Computed values

Calculations on trigonal terbium trihydride with HSE06 (remark: 4f levels left out) yield a calculated least direct gap of 0.27 eV.
With HSE06, we obtain for tetragonal BaPbCu2F8 (I422) a calculated least direct gap of 4.86 eV and a calculated band gap with spin-orbit coupling of 4.77 eV.